Calculated properties

We ran DFT-PBEsol on InGaZnO4 (space group R3m) and found that its unit cell volume (hexagonal axes) is 245.9 Å³ and its number of formula units Z is 3.